Simulation summary

Within r2SCAN+rVV10 and r2SCAN, Mg2TeSe in P3m1 is found to have a Fröhlich coupling constant α for electrons of 0.664, an electron polaron binding energy of 26 meV, a polaronic electron mass of 0.25 m_0, a hole Fröhlich coupling constant of 1.48, a binding energy E_pol of a hole polaron of 58 meV and an effective mass of the hole polaron of 1.7 m_0.

Tl3AsSe4 in Pnma was studied in r2SCAN, on the structure from HSEsol, where its ion-clamped dielectric constant from the r2SCAN meta-GGA equals 8.94.